Calculated properties

Crystal  Space group  Method  Result  experiment
MnGeO  Cm, no. 8  r2SCAN  ΔE_hull 292 meV per atom; cohesive energy E_c 4.30 eV per atom; electronic density of states at the Fermi level N(E_F) 0.25 per eV per atom; bare Sommerfeld coefficient 1.80 mJ/(mol K²); calculated density 5.14 g/cm3  -
BaRhSb  P21/c  r2SCAN+rVV10  ΔE_hull 0.0 meV per atom; cohesive energy E_c 4.53 eV per atom; electronic density of states at the Fermi level N(E_F) 0.25 per eV per atom; bare Sommerfeld coefficient 1.80 mJ/(mol K²); calculated density 7.16 g/cm3; DFT+SOC formation energy -0.910 eV per atom  -
Rh4Al21  Cmce, no. 64  r2SCAN  ΔE_hull 5 meV per atom; cohesive energy E_c 4.34 eV per atom; electronic density of states at the Fermi level N(E_F) 0.22 per eV per atom; bare Sommerfeld coefficient 12.8 mJ/(mol K²); calculated density 3.95 g/cm3  -
SrAm2Ti2O7  I4/mmm, no. 139  r2SCAN+U  ΔE_hull 0.0 meV per atom; electronic density of states at the Fermi level N(E_F) 0.14 per eV per atom; bare Sommerfeld coefficient 4.0 mJ/(mol K²); calculated density 8.44 g/cm3; DFT+SOC formation energy -3.326 eV per atom  -
NbTe3  Cmcm, no. 63  r2SCAN+rVV10  ΔE_hull 65 meV per atom; cohesive energy E_c 3.95 eV per atom; electronic density of states at the Fermi level N(E_F) 0.35 per eV per atom; bare Sommerfeld coefficient 3.32 mJ/(mol K²); calculated density 7.14 g/cm3; DFT+SOC formation energy -0.376 eV per atom  -
La2MnPt3As4  P-4m2, no. 115  r2SCAN  ΔE_hull 128 meV per atom; cohesive energy E_c 4.97 eV per atom; electronic density of states at the Fermi level N(E_F) 0.34 per eV per atom; bare Sommerfeld coefficient 8.1 mJ/(mol K²); calculated density 10.18 g/cm3; DFT+SOC formation energy -0.996 eV per atom  -
Nb2Fe5GeB2  P4/mbm, no. 127  r2SCAN  ΔE_hull 155 meV per atom; cohesive energy E_c 5.47 eV per atom; electronic density of states at the Fermi level N(E_F) 0.42 per eV per atom; bare Sommerfeld coefficient 9.8 mJ/(mol K²); calculated density 8.40 g/cm3  -
La2In5Ga  Amm2  r2SCAN  ΔE_hull 28 meV per atom; cohesive energy E_c 3.42 eV per atom; electronic density of states at the Fermi level N(E_F) 0.34 per eV per atom; bare Sommerfeld coefficient 6.40 mJ/(mol K²); calculated density 7.28 g/cm3  -
Hf4ZnGeC2  P-6m2  r2SCAN  ΔE_hull 90 meV per atom; cohesive energy E_c 6.51 eV per atom; electronic density of states at the Fermi level N(E_F) 0.37 per eV per atom; bare Sommerfeld coefficient 7.04 mJ/(mol K²); calculated density 11.32 g/cm3; DFT+SOC formation energy -0.757 eV per atom  -
Ti2CBr2  R-3m  r2SCAN+rVV10  ΔE_hull 0.0 meV per atom; cohesive energy E_c 5.38 eV per atom; electronic density of states at the Fermi level N(E_F) 0.24 per eV per atom; bare Sommerfeld coefficient 2.85 mJ/(mol K²); calculated density 5.16 g/cm3  -
Y4InTe3  Cmmm, no. 65  r2SCAN+rVV10  ΔE_hull 19 meV per atom; cohesive energy E_c 4.79 eV per atom; electronic density of states at the Fermi level N(E_F) 0.39 per eV per atom; bare Sommerfeld coefficient 7.36 mJ/(mol K²); calculated density 6.03 g/cm3; DFT+SOC formation energy -1.342 eV per atom  -
Ti6Pd5Sn  Cmmm, no. 65  r2SCAN  ΔE_hull 38 meV per atom; cohesive energy E_c 4.83 eV per atom; electronic density of states at the Fermi level N(E_F) 0.86 per eV per atom; bare Sommerfeld coefficient 24.5 mJ/(mol K²); calculated density 8.09 g/cm3; DFT+SOC formation energy -0.510 eV per atom  -
Rb4NbO4  I-4, no. 82  r2SCAN+rVV10  ΔE_hull 91 meV per atom; cohesive energy E_c 4.42 eV per atom; electronic density of states at the Fermi level N(E_F) 0.18 per eV per atom; bare Sommerfeld coefficient 3.87 mJ/(mol K²); calculated density 3.13 g/cm3  -
Na3Th2PaTe6  C2/m, no. 12  r2SCAN+rVV10  ΔE_hull 55 meV per atom; cohesive energy E_c 4.38 eV per atom; electronic density of states at the Fermi level N(E_F) 0.35 per eV per atom; bare Sommerfeld coefficient 9.8 mJ/(mol K²); calculated density 6.64 g/cm3; DFT+SOC formation energy -1.208 eV per atom  -
NbP2  C2/m, no. 12  r2SCAN  ΔE_hull 0.0 meV per atom; cohesive energy E_c 5.17 eV per atom; electronic density of states at the Fermi level N(E_F) 0.04 per eV per atom; bare Sommerfeld coefficient 0.30 mJ/(mol K²); calculated density 5.33 g/cm3  density 5.392 g/cm³ (X-ray)
V5Mn  C2/m  r2SCAN  ΔE_hull 15 meV per atom; cohesive energy E_c 4.49 eV per atom; electronic density of states at the Fermi level N(E_F) 1.02 per eV per atom; bare Sommerfeld coefficient 14.46 mJ/(mol K²); calculated density 6.71 g/cm3  -